First-principles data

r2SCAN+U+rVV10 gives TiIBr₂ [No. 12] a maximum on-site magnetic moment of 0.89 μB, a volume magnetization μ_0M of 0.00 T and an E(lowest non-FM order) − E(FM) of -1 meV per magnetic atom.

DFT-PBEsol predicts that Nb₉C₈ [No. 162] has a density of 7.83 g/cm³ and a DOS(E_F) of 0.43 per eV per atom.